{"compound": "Zn3CuY2", "space_group": "Pmm2, orthorhombic", "method": "r2SCAN meta-GGA", "Y 4d orbital occupancy per atom": 2.5, "barycentre of the filled part of the Y 4d band referenced to the Fermi energy [eV]": -1.95, "Cu 3d orbital occupancy per atom": 9.7, "barycentre of the filled part of the Cu 3d band referenced to the Fermi energy [eV]": -3.10, "Zn 3d orbital occupancy per atom": 9.9, "barycentre of the filled part of the Zn 3d band referenced to the Fermi energy [eV]": -7.24}
{"compound": "Nb2K4OS10", "space_group": "Pca2_1, orthorhombic", "method": "r2SCAN+rVV10", "S 3p orbital occupancy per atom": 4.4, "occupied S 3p band centre relative to the VBM [eV]": -2.70}
{"compound": "BaLaAuTe3", "space_group": "Pnma", "method": "r2SCAN+rVV10", "Ba 5p orbital occupancy per atom": 6.0, "occupied Ba 5p band centre relative to the VBM [eV]": -13.28, "La 5d orbital occupancy per atom": 1.9, "La 4f orbital occupancy per atom": 0.2, "occupied La 4f band centre relative to the VBM [eV]": -1.30, "Au 5d orbital occupancy per atom": 9.7}
{"compound": "BaCaBi", "space_group": "I4/mmm", "method": "r2SCAN+rVV10", "Ba 5p orbital occupancy per atom": 6.0, "barycentre of the filled part of the Ba 5p band referenced to the Fermi energy [eV]": -14.45, "Bi 6s orbital occupancy per atom": 1.9, "barycentre of the filled part of the Bi 6s band referenced to the Fermi energy [eV]": -10.62, "Bi 6p orbital occupancy per atom": 4.9, "barycentre of the filled part of the Bi 6p band referenced to the Fermi energy [eV]": -2.13}
{"compound": "Y2Cs3Br9", "space_group": "R-3c, rhombohedral", "method": "r2SCAN+rVV10", "Cs 5p orbital occupancy per atom": 6.0, "occupied Cs 5p band centre relative to the VBM [eV]": -6.54, "Y 4d orbital occupancy per atom": 1.7, "Br 4p orbital occupancy per atom": 5.5, "occupied Br 4p band centre relative to the VBM [eV]": -1.18}
{"compound": "elpasolite ScLiK2F6", "space_group": "Fm-3m, cubic", "method": "r2SCAN meta-GGA", "K 3p orbital occupancy per atom": 6.0, "occupied K 3p band centre relative to the VBM [eV]": -9.32, "Sc 3d orbital occupancy per atom": 1.1, "occupied Sc 3d band centre relative to the VBM [eV]": -1.76, "F 2p orbital occupancy per atom": 5.7, "occupied F 2p band centre relative to the VBM [eV]": -1.06}
{"compound": "MnCuAu6", "space_group": "C2/m", "method": "r2SCAN meta-GGA", "Mn 3d orbital occupancy per atom": 5.4, "barycentre of the filled part of the Mn 3d band referenced to the Fermi energy [eV]": -3.59, "Cu 3d orbital occupancy per atom": 9.8, "barycentre of the filled part of the Cu 3d band referenced to the Fermi energy [eV]": -2.31, "Au 5d orbital occupancy per atom": 9.7, "barycentre of the filled part of the Au 5d band referenced to the Fermi energy [eV]": -4.68}
{"compound": "Pd8TeSe2", "space_group": "C2/m, monoclinic", "method": "r2SCAN meta-GGA", "Se 4p orbital occupancy per atom": 4.2, "barycentre of the filled part of the Se 4p band referenced to the Fermi energy [eV]": -5.45}
{"compound": "K3NpO6", "space_group": "P2_1/c, monoclinic", "method": "r2SCAN meta-GGA", "K 3p orbital occupancy per atom": 6.0, "occupied K 3p band centre relative to the VBM [eV]": -12.60, "Np 6d orbital occupancy per atom": 1.7, "occupied Np 6d band centre relative to the VBM [eV]": -3.84, "Np 5f orbital occupancy per atom": 3.6, "occupied Np 5f band centre relative to the VBM [eV]": -2.45}
{"compound": "MoWTe3Se", "space_group": "P-6m2, hexagonal", "method": "r2SCAN+rVV10", "W 5d orbital occupancy per atom": 5.2, "occupied W 5d band centre relative to the VBM [eV]": -2.45, "Mo 4d orbital occupancy per atom": 5.3, "occupied Mo 4d band centre relative to the VBM [eV]": -2.80, "Te 5s orbital occupancy per atom": 1.8, "occupied Te 5s band centre relative to the VBM [eV]": -11.40}
{"compound": "Al2Ba", "space_group": "C2/m, monoclinic", "method": "r2SCAN meta-GGA", "Ba 5p orbital occupancy per atom": 6.0, "barycentre of the filled part of the Ba 5p band referenced to the Fermi energy [eV]": -13.95, "Al 3p orbital occupancy per atom": 2.6, "barycentre of the filled part of the Al 3p band referenced to the Fermi energy [eV]": -2.26}
{"compound": "UNiTlS3", "space_group": "Cmcm, orthorhombic", "method": "r2SCAN meta-GGA", "Tl 6s orbital occupancy per atom": 1.9, "barycentre of the filled part of the Tl 6s band referenced to the Fermi energy [eV]": -5.11, "Tl 6p orbital occupancy per atom": 0.8, "Ni 3d orbital occupancy per atom": 8.7, "barycentre of the filled part of the Ni 3d band referenced to the Fermi energy [eV]": -1.77, "U 6d orbital occupancy per atom": 2.6}
{"compound": "CrPtO4", "space_group": "I4_1md, tetragonal", "method": "r2SCAN meta-GGA", "Pt 5d orbital occupancy per atom": 7.5, "barycentre of the filled part of the Pt 5d band referenced to the Fermi energy [eV]": -4.70, "Cr 3d orbital occupancy per atom": 4.0, "barycentre of the filled part of the Cr 3d band referenced to the Fermi energy [eV]": -3.27, "O 2p orbital occupancy per atom": 4.9, "barycentre of the filled part of the O 2p band referenced to the Fermi energy [eV]": -4.46}
{"compound": "Al8Rh2Sr", "space_group": "Pbam, orthorhombic", "method": "r2SCAN meta-GGA", "Rh 4d orbital occupancy per atom": 8.5, "barycentre of the filled part of the Rh 4d band referenced to the Fermi energy [eV]": -3.68, "Al 3p orbital occupancy per atom": 2.2, "barycentre of the filled part of the Al 3p band referenced to the Fermi energy [eV]": -3.61}
{"compound": "La2MgAlO6", "space_group": "R-3", "method": "r2SCAN meta-GGA", "O 2p orbital occupancy per atom": 5.0, "barycentre of the filled part of the O 2p band referenced to the Fermi energy [eV]": -1.86}
{"compound": "BaPb3O4", "space_group": "P-62c", "method": "r2SCAN meta-GGA", "Ba 5p orbital occupancy per atom": 5.9, "occupied Ba 5p band centre relative to the VBM [eV]": -11.50, "Pb 6s orbital occupancy per atom": 1.6, "occupied Pb 6s band centre relative to the VBM [eV]": -5.92, "Pb 6p orbital occupancy per atom": 1.3, "occupied Pb 6p band centre relative to the VBM [eV]": -2.24}
{"compound": "Ga5LaCa4", "space_group": "P4/mmm, tetragonal", "method": "r2SCAN meta-GGA", "Ga 4p orbital occupancy per atom": 2.5, "barycentre of the filled part of the Ga 4p band referenced to the Fermi energy [eV]": -1.45}
{"compound": "Pb2CaAs2O6", "space_group": "C2/m, monoclinic", "method": "r2SCAN meta-GGA", "As 4p orbital occupancy per atom": 1.8, "occupied As 4p band centre relative to the VBM [eV]": -4.37, "O 2p orbital occupancy per atom": 5.0, "occupied O 2p band centre relative to the VBM [eV]": -3.43}
{"compound": "LiSb3O8", "space_group": "P2_1/c, monoclinic", "method": "r2SCAN meta-GGA", "Sb 5s orbital occupancy per atom": 0.7, "occupied Sb 5s band centre relative to the VBM [eV]": -8.51, "Sb 5p orbital occupancy per atom": 1.1, "occupied Sb 5p band centre relative to the VBM [eV]": -4.99, "O 2p orbital occupancy per atom": 5.1, "occupied O 2p band centre relative to the VBM [eV]": -2.67}
{"compound": "Sc5Sb2As2", "space_group": "Cmce, orthorhombic", "method": "r2SCAN meta-GGA", "Sc 3d orbital occupancy per atom": 1.9, "barycentre of the filled part of the Sc 3d band referenced to the Fermi energy [eV]": -2.33, "Sb 5s orbital occupancy per atom": 1.6, "barycentre of the filled part of the Sb 5s band referenced to the Fermi energy [eV]": -9.92, "Sb 5p orbital occupancy per atom": 4.0, "barycentre of the filled part of the Sb 5p band referenced to the Fermi energy [eV]": -3.06}
{"compound": "Ag10Ge4O13", "space_group": "P-1, triclinic", "method": "r2SCAN meta-GGA", "Ag 4d orbital occupancy per atom": 9.8, "occupied Ag 4d band centre relative to the VBM [eV]": -2.51, "Ge 4s orbital occupancy per atom": 0.5, "occupied Ge 4s band centre relative to the VBM [eV]": -8.31, "Ge 4p orbital occupancy per atom": 1.0, "occupied Ge 4p band centre relative to the VBM [eV]": -5.30}
{"compound": "InNi4Sc", "space_group": "F-43m, cubic", "method": "r2SCAN meta-GGA", "In 5p orbital occupancy per atom": 2.5, "barycentre of the filled part of the In 5p band referenced to the Fermi energy [eV]": -3.87}
{"compound": "La8PtSn2", "space_group": "C2/m", "method": "r2SCAN meta-GGA", "Sn 5s orbital occupancy per atom": 1.3, "barycentre of the filled part of the Sn 5s band referenced to the Fermi energy [eV]": -7.19, "Sn 5p orbital occupancy per atom": 2.8, "barycentre of the filled part of the Sn 5p band referenced to the Fermi energy [eV]": -1.96}
{"compound": "CoYCsCl6", "space_group": "C2, monoclinic", "method": "r2SCAN+U+rVV10", "Cs 5p orbital occupancy per atom": 6.0, "occupied Cs 5p band centre relative to the VBM [eV]": -6.05, "Y 4d orbital occupancy per atom": 1.6, "Co 3d orbital occupancy per atom": 7.2, "occupied Co 3d band centre relative to the VBM [eV]": -2.61, "Cl 3p orbital occupancy per atom": 5.6}
{"compound": "IrAgFr2F6", "space_group": "Fm-3m, cubic", "method": "r2SCAN meta-GGA", "Ag 4d orbital occupancy per atom": 9.9, "occupied Ag 4d band centre relative to the VBM [eV]": -2.28, "Ir 5d orbital occupancy per atom": 7.0, "occupied Ir 5d band centre relative to the VBM [eV]": -1.65, "F 2p orbital occupancy per atom": 5.7, "occupied F 2p band centre relative to the VBM [eV]": -4.76}
{"compound": "Ba5Mn3O12F", "space_group": "P63/m", "method": "r2SCAN+U", "F 2p orbital occupancy per atom": 5.8, "occupied F 2p band centre relative to the VBM [eV]": -3.50}
{"compound": "Hf5Co2Pt", "space_group": "I4/mcm", "method": "r2SCAN meta-GGA", "Hf 5d orbital occupancy per atom": 3.1, "barycentre of the filled part of the Hf 5d band referenced to the Fermi energy [eV]": -2.28, "Co 3d orbital occupancy per atom": 7.9, "barycentre of the filled part of the Co 3d band referenced to the Fermi energy [eV]": -2.05, "Pt 5d orbital occupancy per atom": 8.7, "barycentre of the filled part of the Pt 5d band referenced to the Fermi energy [eV]": -4.46}
{"compound": "Ca2BaGe2", "space_group": "P2_1/m, monoclinic", "method": "r2SCAN meta-GGA", "Ba 5p orbital occupancy per atom": 6.0, "barycentre of the filled part of the Ba 5p band referenced to the Fermi energy [eV]": -13.90, "Ge 4s orbital occupancy per atom": 1.7, "barycentre of the filled part of the Ge 4s band referenced to the Fermi energy [eV]": -7.52, "Ge 4p orbital occupancy per atom": 4.0, "barycentre of the filled part of the Ge 4p band referenced to the Fermi energy [eV]": -1.26}
{"compound": "Ni5PdGa2", "space_group": "Pbam", "method": "r2SCAN meta-GGA", "Ga 4p orbital occupancy per atom": 2.4, "barycentre of the filled part of the Ga 4p band referenced to the Fermi energy [eV]": -4.27}
{"compound": "Ga5Ru3Y2", "space_group": "Ibam, orthorhombic", "method": "r2SCAN meta-GGA", "Y 4d orbital occupancy per atom": 2.0, "barycentre of the filled part of the Y 4d band referenced to the Fermi energy [eV]": -2.36, "Ru 4d orbital occupancy per atom": 7.4, "barycentre of the filled part of the Ru 4d band referenced to the Fermi energy [eV]": -2.05, "Ga 4s orbital occupancy per atom": 1.1, "barycentre of the filled part of the Ga 4s band referenced to the Fermi energy [eV]": -6.51}
{"compound": "Pd2HfLi2", "space_group": "I4/mmm, tetragonal", "method": "r2SCAN meta-GGA", "Hf 5d orbital occupancy per atom": 2.9, "barycentre of the filled part of the Hf 5d band referenced to the Fermi energy [eV]": -2.94, "Pd 4d orbital occupancy per atom": 9.3, "barycentre of the filled part of the Pd 4d band referenced to the Fermi energy [eV]": -3.55}
{"compound": "MgGeWO6", "space_group": "P-31c, trigonal", "method": "r2SCAN meta-GGA", "O 2p orbital occupancy per atom": 5.0, "occupied O 2p band centre relative to the VBM [eV]": -2.39}